trigonal CsSrPuBr6 (space group P-31c, No. 163) / r²SCAN+U / Vzz at the Cs nucleus -1.14 ×10²¹ V/m² / (Vxx − Vyy)/Vzz at the Cs site 0.41 / absolute value of the nuclear quadrupole coupling constant of cesium 0.095 MHz / frequency of the uppermost Cs NQR line 0.020 MHz / Vzz at the Sr nucleus 1.03 ×10²¹ V/m² / (Vxx − Vyy)/Vzz at the Sr site 0.38
Ba3SrC8 (space group C2) / GGA-PBEsol / min. optical phonon freq. at Γ (imag. as negative) 47.86 1/cm
triclinic CsCd2VCl8 (space group P-1, No. 2) / r²SCAN+U+rVV10 / E(VB) − E(VB−1) in the spin channel of the valence-band maximum 0.00 eV
orthorhombic Al2TiO5 (space group Cmc21, No. 36) / r²SCAN / electronic dielectric constant 3.85 / ionic contribution to the dielectric constant 10.7 / RI 1.96 / birefringence 0.083 / below-bandgap Fresnel reflectance 0.106 / electronic polarizability αe 9.49 Å³ per formula unit; vs expt.: Al2TiO5 (orthorhombic, Cmcm): refractive index 1.98 (at 589 nm, least principal value)
NdFe3(BO3)4 (space group R32) / r²SCAN+U shifted to the HSE06 gap (remark: 4f levels left out) / photon energy hν at the 1 per micron onset of direct absorption 3.84 eV / computed absorption edge offset above Eg 0.11 eV / photon energy hν at the 10 per micron onset of direct absorption 4.19 eV / direct contribution to the absorption coefficient at 589 nm 0.00 per μm / theoretical maximum power conversion efficiency of a 0.5 μm thick solar cell from direct absorption 0.2 %
P-3m1 MgCl2(0001) on Immm Na2PtO2(001) / r²SCAN+rVV10 with HSE06 band edges / valence band offset (MgCl2 relative to Na2PtO2) -5.45 eV / conduction band offset (MgCl2 relative to Na2PtO2) -1.63 eV
GaGeF5 (space group Immm), electrons / r²SCAN + spin-orbit coupling / peak τ-scaled power factor σS²/τ at 300 K 9.4 ×10¹⁰ W/(m K² s) / peak τ-scaled power factor σS²/τ at 600 K 24 ×10¹⁰ W/(m K² s) / peak τ-scaled power factor σS²/τ at 900 K 38 ×10¹⁰ W/(m K² s)
tetragonal GaAlSb2 (space group P-4m2, No. 115), CB electrons / r²SCAN + spin-orbit coupling (remark: The undoped crystal's own electrons and holes change the coefficient by 10 μV/K or more up to 10¹⁸ per cm³ at 900 K, and the second set's often at heavier doping and lower temperature too. Those values hang on the gap, and on giving electrons and holes the same relaxation time. r2SCAN usually makes a gap too narrow. HSE06 gives these bands a gap of 0.86 eV) / Seebeck coefficient at 900 K and a carrier concentration of 1e+18 cm⁻³ -305 uV/K / Seebeck coefficient at 900 K and a carrier concentration of 1e+19 cm⁻³ -299 uV/K / Seebeck coefficient at 900 K and a carrier concentration of 1e+20 cm⁻³ -159 uV/K